Task: estimate the r²SCAN+U result for Zn2Cr5(PO4)6 [P-1].
Answer: average Zn Bader charge 1.43 e, average Cr Bader charge 1.91 e, average P Bader charge 3.89 e and average O Bader charge -1.49 e

Task: estimate the SevenNet-0 (machine-learned potential) result for Cu5Ni3 [Cmmm].
Answer: heat of formation 0.03 eV atom⁻¹

Q: What does r²SCAN+U give for orthorhombic CuMnPdO₄ [Imma]?
A: The average electron effective mass is 0.72 mₑ.

Q: What does r2SCAN give for orthorhombic ZnScAlO₄ [Imma]?
A: The energy separation between the two highest valence bands is 0.00 eV.

Task: estimate the PET-OMat-S (machine-learned potential) result for trigonal Ge₃Pb₄C₅ [P3m1] (remark: without LO-TO splitting).
Answer: highest-frequency Γ mode without LO–TO splitting 1204 1/cm

Q: What does PET-OMAD-S (machine-learned potential) give for Al_Mg⁰ (next to 1 Al, 3 Mg and 12 Zn) in monoclinic Mg₃Zn₈Al [Cm] (36-atom cell, chemical potentials of the pure elements)?
A: The formation enthalpy is 0.64 eV.

Q: What does PBEsol+DMFT at 600 K give for epsilon-NbN [P63/mmc]?
A: The proportion of states on the magnetic ions at the poorer edge of the DMFT band gap, defined as 0 if the gap is absent or set by a broad band is 0.00 %.

Q: What does r²SCAN+U shifted to the HSE06 gap give for Pb3FeF9·H2O [P-1]?
A: The E_onset (direct absorption, α = 1/μm) is 4.16 eV, the computed absorption onset energy minus bandgap is 0.04 eV, the E_onset (direct absorption, α = 10/μm) is 6.25 eV, the direct contribution to the absorption coefficient at 589 nm is 0.00 per μm and the ideal solar cell efficiency η (thickness L = 0.5 μm, direct absorption) is 0.0 %.

Q: What does HSE06 give for trigonal RbK₃Ru₂O₈ [P-3m1]?
A: The highest Ru on-site moment magnitude within atom-centered spheres is 0.82 μB and the highest O on-site moment magnitude within atom-centered spheres is 0.17 μB.

Q: What does r²SCAN shifted to the HSE06 gap give for monoclinic RbAgYF₅ [C2/c]?
A: The E_onset (direct absorption, α = 1/μm) is 5.72 eV, the computed absorption onset energy minus bandgap is 0.87 eV, the E_onset (direct absorption, α = 10/μm) is 8.10 eV, the direct contribution to the absorption coefficient at 589 nm is 0.00 per μm and the ideal solar cell efficiency η (thickness L = 0.5 μm, direct absorption) is 0.0 %.

Q: What does HSE06 give for rhombohedral PdAu₂Zn₂ [R-3m]?
A: The mean atomic volume is 15.6 Å^3/atom.

Q: What does r²SCANh give for monoclinic Mg₁₂HgZn₂₃O₃₆ [Cm]?
A: The computed band gap Eg is 2.63 eV.

Task: estimate the HSE06 result for the (11-20) face of trigonal BeCdHgS₃ [P3m1] (7.8 Å thin film).
Answer: specific surface energy 0.10 J m-2

Q: What does r2SCAN give for VRh5Zn2 [I4/mmm]?
A: The width of the hyperbolic frequency range is 0.00 eV and the average interband ε₂ between 800 and 2500 nm is 71.

Q: What does r²SCAN+rVV10 with HSE06 band edges give for N_Te in tetragonal MgCd₄Te₅ [I-4m2] (4f position, fractional coordinates 0, 0.5, 0.05, optimal growth conditions for forming this defect)?
A: The ΔEf(q = +1) with the Fermi energy at the VBM is 3.36 eV, the ΔEf(q = 0) with the Fermi energy at the VBM is 2.99 eV and the ΔEf(q = -1) with the Fermi energy at the VBM is 3.06 eV.

Q: What does r2SCAN give for orthorhombic Mg₂TiO₄ [Pbam]?
A: The me* along c is 0.80 mₑ and the electron mass parallel to the b-axis is 30 mₑ.

Q: What does r2SCAN give for tetragonal Co₂Rh₃Be₄ [I4/mmm]?
A: The magnetization M is 0.39 μ_B/atom.

Task: estimate the r2SCAN result for rhombohedral Ca₃Pd₂Pt₇ [R-3m].
Answer: computed band gap Eg 0.00 eV

Task: estimate the r²SCAN+rVV10 with HSE06 band edges result for the inverse perovskite Ti₃AlN(111)/monoclinic CaGa₄O₇(110) contact (remark: this method failed a lab check: a barrier's change between two metals on one substrate).
Answer: Schottky barrier Φn 0.32 eV and Schottky barrier Φp 4.16 eV

Task: estimate the r²SCAN+rVV10 result for rhombohedral Cs₃CaIn₃I₈ [R-3m].
Answer: average Bader volume of Cs 40.8 Å³, average Bader volume of Ca 15.0 Å³, average Bader volume of In 33.5 Å³ and average Bader volume of I 55.2 Å³

Task: estimate the r2SCAN result for rock-salt CdS [Fm-3m].
Answer: average Bader volume of Cd 16.4 Å³ and average Bader volume of S 24.1 Å³

Q: What does r2SCAN give for ZrPd15In4 [P4/mmm]?
A: The orbital-resolved DOS at EF for Zr 4d (eV⁻¹ per Zr atom) is 0.36, the orbital-resolved DOS at EF for Pd 4d (eV⁻¹ per Pd atom) is 0.57, the orbital-resolved DOS at EF for In 5s (eV⁻¹ per In atom) is 0.16 and the orbital-resolved DOS at EF for In 5p (eV⁻¹ per In atom) is 0.15.

Task: estimate the r2SCAN result for Rb2Ti4H3F21 [P-1].
Answer: B0 12 GPa

Q: What does r²SCAN+rVV10 give for orthorhombic PbBrCl [Pnma]?
A: The first-neighbor distance r(Pb–Cl) is 2.90 Å and the first-neighbor distance r(Pb–Br) is 3.05 Å.